| formula | symmetry | case | theory | remark | total energy with respect to the ferromagnetically initialised solution [meV per Fe atom] |
|---|---|---|---|---|---|
| Fe3In2B2 | Cmmm | spins alternating (100) planes | TM | doubtful: it includes the strain energy of another functional's geometry | 26.30 |